Computed values

Formula & Symmetry & Case & Functional & Remark & Result \\
\hline
ScNiRu2B (scandium nickel ruthenium boride) & P4/mmm, #123 & - & r2SCAN & - & average QTAIM atomic volume of Sc 9.9 Å³; average QTAIM atomic volume of Ni 12.8 Å³; average QTAIM atomic volume of Ru 17.6 Å³; average QTAIM atomic volume of B 6.8 Å³ \\
La3BiO3 (lanthanum bismuth oxide) & C2/m, #12 & - & r2SCAN & - & volume per atom 22.6 Å³ per atom \\
Al4Pu4O11 (aluminum plutonium oxide) & Pm, #6 & - & r2SCAN shifted to the HSE06 gap & - & calculated absorption onset relative to the band gap 0.05 eV; lowest photon energy with direct absorption coefficient α_dir ≥ 10 μm⁻¹ 1.31 eV; ideal solar cell efficiency η (thickness L = 0.5 μm, direct absorption) 31.4 % \\
TaMoSe4 (tantalum molybdenum selenide) & P-6m2, #187 & - & r2SCAN+rVV10 & - & elastic modulus c11 174 GPa; elastic modulus c12 49.8 GPa; elastic modulus c13 9.8 GPa; elastic modulus c33 49.6 GPa; elastic modulus c44 11.7 GPa \\
ScTi14FeC15H & I-4m2 & - & PBEsol & - & enthalpy of formation -0.78 eV atom⁻¹ \\
Hf-Au-Cu-Zn compound Hf3AuCu2Zn3 & P-62m, #189 & (10-10) surface, 12.0 Å film & optB88-vdW & - & D(E) averaged from about 0.2 eV below to about 0.2 eV above E_F 0.912 states/eV per atom \\
ordered Ga0.25Al0.75As & P-43m, #215 & - & HSEsol & - & enthalpy of formation -0.56 eV atom⁻¹ \\
MoP2 (molybdenum phosphide) & C2/m, #12 & - & r2SCAN & - & D(E) averaged from about 0.2 eV below to about 0.2 eV above E_F 0.223 states/eV per atom; polycrystalline shear modulus in the Voigt-Reuss-Hill approximation 125.5 GPa; Hill-averaged Young's modulus 307.3 GPa; Poisson's ratio from the Hill-averaged bulk and shear moduli 0.225; longitudinal wave velocity of the polycrystalline aggregate 7.693 km/s; v_t (polycrystal) 4.585 km/s \\
Tl2Cr3Te6 (thallium chromium telluride) & C2/m, #12 & - & r2SCAN+rVV10 & - & calculated band gap in the presence of spin-orbit coupling 0.00 eV \\
ordered Ta1.5Nb0.5W & P4/mmm, #123 & - & r2SCAN & - & bulk modulus K 226 GPa \\
film of TiSi2(021) [Cmcm] on HfTe3(001) & - & - & r2SCAN+rVV10 & - & work of separation (WoS) 0.57 J/m2; closest atomic contact across the interface 2.62 angstrom; ΔΦ (TiSi2 relative to HfTe3) -0.10 eV \\
ordered Cs0.5K0.5GaCl4 & R-3, #148 & - & r2SCAN+rVV10 & - & unsigned quadrupole coupling constant (QCC) of K 0.034 MHz; highest ν_NQR(K) 0.017 MHz; EFG tensor eigenvalue V_zz for Ga -0.40 ×10²¹ V/m²; Ga-site field-gradient asymmetry parameter 0.00; unsigned quadrupole coupling constant (QCC) of Ga 1.67 MHz; highest ν_NQR(Ga) 0.837 MHz \\
rhombohedral perovskite AlBiO3 & - & - & r2SCAN+D3(BJ)-ATM & - & calculated minimum direct band gap 3.509 eV \\
B3PAsSb & Imm2 & at 3 GPa & r2SCAN & - & volume per atom 14.1 Å³ per atom \\
ordered Cs0.25K0.25Rb0.5LiTe & I4mm, #107 & - & HSE06 & - & calculated energy gap 3.08 eV \\
Mg-Rh-Bi compound MgRh2Bi & Fm-3m, #225 & - & r2SCAN with spin–orbit coupling & - & Rh orbital magnetic moment (spin quantization axis along a) 0.056 Bohr magnetons \\
Ga2SiS & I-42d & - & HSE06 & - & volume per atom 21.7 Å³ per atom \\
Ag2CdSnTe4 (silver cadmium tin telluride) & I-42m, #121 & (110) surface, CdSnTe2 termination above Ag2Te2, from the bulk band edges & HSE06 & - & surface electron affinity 4.66 eV \\
ordered CaIn0.5Ga0.5N & P4mm, #99 & at 9 GPa & r2SCAN+SOC & - & volume per atom 15.5 Å³ per atom \\
BrCCuO & Pmn21, #31 & - & HSE06+D3 & - & minimum optical phonon frequency ω_min at the Γ point (imaginary modes negative) 46.17 cm-1 \\
Li2HfO3 & C2/c & Hf vacancy & r2SCAN with HSE06 band edges & - & (+4/+3) charge transition level above the VBM 0.80 eV; (+4/+3) charge transition level below the CBM 5.22 eV; (+1/0) charge transition level above the VBM 1.08 eV; (+1/0) charge transition level below the CBM 4.94 eV; (−3/−4) charge transition level above the VBM 2.32 eV; (−3/−4) charge transition level below the CBM 3.70 eV \\
NdOs2Si2 (neodymium osmium silicide) & I4/mmm, #139 & - & r2SCAN & - & 5d orbital population per Nd atom (occupied states) 2.2; band center ε_5d − E_F of occupied Nd states -2.84 eV; 5d orbital population per Os atom (occupied states) 7.2; band center ε_5d − E_F of occupied Os states -2.64 eV; 3p orbital population per Si atom (occupied states) 2.8; band center ε_3p − E_F of occupied Si states -3.82 eV \\
Zr-Mn-Al compound Zr5Mn4Al & Pmmm, #47 & - & r2SCAN & - & DOS(E_F) 0.70 per eV per atom \\
Ni3Co3S8 (nickel cobalt sulfide) & R-3m, #166 & - & r2SCAN & - & ρλ along the worst axis 30.4 ×10⁻¹⁶ Ω m²; transport spin polarisation -42 % \\
Zr5Co2In4 & Pbam & - & r2SCAN & - & EFG tensor eigenvalue V_zz for Co 5.22 ×10²¹ V/m²; Co-site field-gradient asymmetry parameter 0.15; unsigned quadrupole coupling constant (QCC) of Co 53.0 MHz; highest ν_NQR(Co) 11.3 MHz \\
Ba2VN3 & Cmce & interstitial V & r2SCAN with HSE06 band edges & further charges may be stable & ZPL (h⁺ capture at q = +2) 1.23 eV; d_FC (hole capture, initial charge state +2) 0.45 eV; avg. phonon energy (h⁺ capture at q = +2) 71 meV; lower limit of the Huang-Rhys parameter for hole capture at q = +2 6.4; emission peak energy for radiative hole capture in charge state +2 0.78 eV \\
NaZnAs (sodium zinc arsenide) & P4/nmm, #129 & - & r2SCAN+rVV10 & - & shear modulus G 27 GPa; Young's modulus 67 GPa \\
ScAgGe (scandium silver germanide) & P-6m2, #187 & - & HISS & - & calculated energy gap 0.00 eV \\
CaCuN & P42/mmc & - & r2SCAN & - & electron effective mass 0.29 mₑ \\
BrN3Sr & P21/m, #11 & on the lattice of SrN3Cl & DD-r2SCANH & - & calculated minimum direct band gap 6.391 eV \\
PbTc2O6 (lead technetium oxide) & R-3m, #166 & - & r2SCAN & - & 2p orbital population per O atom (occupied states) 4.8; band center ε_2p − E_F of occupied O states -4.50 eV \\
LaCo6Si6 (lanthanum cobalt silicide) & P6/mmm, #191 & - & r2SCAN & - & average QTAIM atomic volume of La 16.9 Å³; average QTAIM atomic volume of Co 11.5 Å³; average QTAIM atomic volume of Si 12.9 Å³ \\